Computed values

r²SCAN+U run on Y₅U₂O₁₂ in P1, triclinic (remark: the magnetic order is undecided) finished: maximum on-site magnetic moment = 1.61 μB, magnetization = 0.13 T, FM stabilisation energy against the most favourable competing order = 0.0 meV per magnetic atom